According to PET-OMat-S (machine-learned potential), α-sodium manganese dioxide in C2/m has a unit-cell volume of 90.66 Å³, a number of formula units Z of 2 and a volume per atom of 11.33 Å³.